Computed values

When Li13Ni6Ge5O21F3 in Cm is calculated with a learned potential, quasi-harmonic to first order, at constant pressure, without any electrons' part, on a structure that the potential relaxed and DFT didn't, the Cp at 300 K (MLIP) is 917 J/(mol K).
We ran PBEsol+DMFT on CaNi2Ga2 in No. 69 and found that its electronic heat capacity coefficient is 7.985 mJ/(mol K²).
We ran r²SCAN on Sr5Si2N6 in No. 15 and found that its vibrational contribution to the entropy at 50 K is 29 J/(mol K), its vibrational contribution to the entropy at 100 K is 91 J/(mol K), its vibrational contribution to the entropy at 200 K is 204 J/(mol K), its vibrational contribution to the entropy at 298 K is 295 J/(mol K), its vibrational contribution to the entropy at 600 K is 490 J/(mol K) and its vibrational contribution to the entropy at 1000 K is 647 J/(mol K).
When ZnIn5 in No. 12 is calculated with r²SCAN, the cohesive energy Ec is 2.18 eV atom⁻¹, the DOS at the Fermi level is 0.42 per eV per atom, the Sommerfeld constant without mass enhancement is 6.00 mJ/(mol K²) and the density ρ is 7.23 g/cc.
We ran r²SCAN on SrGe in No. 62 and found that its E_above_hull is 15 meV per atom, its cohesive energy Ec is 3.54 eV atom⁻¹, its DOS at the Fermi level is 0.23 per eV per atom, its Sommerfeld constant without mass enhancement is 1.08 mJ/(mol K²) and its density ρ is 4.65 g/cc.
We ran PBEsol+DMFT on Ti3Ru in Cmcm and found that its electronic heat capacity coefficient is 10.140 mJ/(mol K²).
We ran r2SCAN, harmonic on SnNbS2 in No. 194 and found that its r2SCAN first phonon gap ω_top/ω_bottom (no gap = 1) is 1.34, its ZPVE (r²SCAN) is 40.3 meV per atom and its r2SCAN vibrational entropy at 298 K is 125.6 J/(mol K).
We ran r²SCAN on Sr3Pt in No. 182 and found that its E_above_hull is 0.0 meV per atom, its cohesive energy Ec is 3.34 eV atom⁻¹, its DOS at the Fermi level is 0.42 per eV per atom, its Sommerfeld constant without mass enhancement is 3.96 mJ/(mol K²), its density ρ is 4.48 g/cc and its ΔEf with SOC is -0.536 eV atom⁻¹.
We ran r²SCAN on ZnTi5N6 in No. 12 and found that its E_above_hull is 56 meV per atom, its cohesive energy Ec is 6.08 eV atom⁻¹, its DOS at the Fermi level is 0.36 per eV per atom, its Sommerfeld constant without mass enhancement is 10.1 mJ/(mol K²) and its density ρ is 5.64 g/cc.
We ran r²SCAN on Ba2Cu2Al3 in C2/m and found that its E_above_hull is 52 meV per atom, its cohesive energy Ec is 3.47 eV atom⁻¹, its DOS at the Fermi level is 0.44 per eV per atom, its Sommerfeld constant without mass enhancement is 7.28 mJ/(mol K²) and its density ρ is 4.89 g/cc.
When LuPu2O4 in No. 227 is calculated with r²SCAN, the E_above_hull is 213 meV per atom, the cohesive energy Ec is 6.39 eV atom⁻¹, the DOS at the Fermi level is 0.31 per eV per atom, the Sommerfeld constant without mass enhancement is 5.11 mJ/(mol K²), the density ρ is 10.51 g/cc and the ΔEf with SOC is -3.194 eV atom⁻¹.
When Zr8Co2RhCu in No. 21 is calculated with r²SCAN, the E_above_hull is 47 meV per atom, the cohesive energy Ec is 5.61 eV atom⁻¹, the DOS at the Fermi level is 1.02 per eV per atom, the Sommerfeld constant without mass enhancement is 28.8 mJ/(mol K²) and the density ρ is 7.39 g/cc.
We ran r²SCAN on Ta5Nb5Si6 in No. 8 and found that its E_above_hull is 54 meV per atom, its cohesive energy Ec is 6.90 eV atom⁻¹, its DOS at the Fermi level is 0.46 per eV per atom, its Sommerfeld constant without mass enhancement is 17.3 mJ/(mol K²), its density ρ is 10.03 g/cc and its ΔEf with SOC is -0.662 eV atom⁻¹.
When rhombohedral Cr2S3 in No. 148 is calculated with r²SCAN, the isochoric molar heat capacity at 50 K is 13.5 J/(mol K), the isochoric molar heat capacity at 100 K is 49.5 J/(mol K), the isochoric molar heat capacity at 200 K is 93.5 J/(mol K), the isochoric molar heat capacity at 298 K is 109.0 J/(mol K), the isochoric molar heat capacity at 600 K is 120.5 J/(mol K) and the isochoric molar heat capacity at 1000 K is 123.0 J/(mol K).
We ran PBEsol+DMFT on TaNbV2N4 in No. 25 and found that its electronic heat capacity coefficient is 1.352 mJ/(mol K²).
When HfNbSeSTe2 in No. 156 (1/1 superlattice) is calculated with PBEsol+DMFT, the electronic heat capacity coefficient is 13.056 mJ/(mol K²).
We ran r²SCAN on Sc3Ti2Zn3 in No. 71 and found that its E_above_hull is 60 meV per atom, its cohesive energy Ec is 3.48 eV atom⁻¹, its DOS at the Fermi level is 0.83 per eV per atom, its Sommerfeld constant without mass enhancement is 15.68 mJ/(mol K²) and its density ρ is 4.84 g/cc.
When Ca4ZnSi7 in No. 187 is calculated with r2SCAN, harmonic, the r2SCAN first phonon gap ω_top/ω_bottom (no gap = 1) is 1.03, the ZPVE (r²SCAN) is 40.3 meV per atom and the r2SCAN vibrational entropy at 298 K is 344 J/(mol K).
We ran PBEsol on TiNbAl2 in No. 123 and found that its lowest zone-centre optic mode frequency (negative when imaginary) is 239.3 1/cm, its average linear thermal expansion coefficient at 300 K is 8.175 10⁻⁶/K, its mean Gruneisen parameter ⟨γ⟩ (300 K) is 1.444, its Cp at 300 K is 91.76 J/(mol K) and its entropy at 298.15 K is 100.96 J/(mol K).
When PuIr4B4 in No. 86 is calculated with r²SCAN, the E_above_hull is 0.0 meV per atom, the cohesive energy Ec is 6.85 eV atom⁻¹, the DOS at the Fermi level is 0.28 per eV per atom, the Sommerfeld constant without mass enhancement is 5.94 mJ/(mol K²), the density ρ is 15.16 g/cc and the ΔEf with SOC is -0.548 eV atom⁻¹.
When thortveitite-type Y2Si2O7 is calculated with PBEsol, the mean Gruneisen parameter ⟨γ⟩ (300 K) is 0.211, the Cp at 300 K is 190.4 J/(mol K) and the entropy at 298.15 K is 186.9 J/(mol K).
We ran r2SCAN, quasi-harmonic to first order, at constant pressure, with the electrons' part, if any on AcC2 in No. 139 and found that its heat capacity at constant pressure at 300 K (r2SCAN) is 60.6 J/(mol K).
When Ag2ScInO4 in No. 164 is calculated with r²SCAN, the isochoric molar heat capacity at 50 K is 41.6 J/(mol K), the isochoric molar heat capacity at 100 K is 79.2 J/(mol K), the isochoric molar heat capacity at 200 K is 134.4 J/(mol K), the isochoric molar heat capacity at 298 K is 162.4 J/(mol K), the isochoric molar heat capacity at 600 K is 188.8 J/(mol K) and the isochoric molar heat capacity at 1000 K is 195.2 J/(mol K).
We ran PBEsol+DMFT on Ir12Co2Ru in No. 87 and found that its electronic heat capacity coefficient is 51.36 mJ/(mol K²).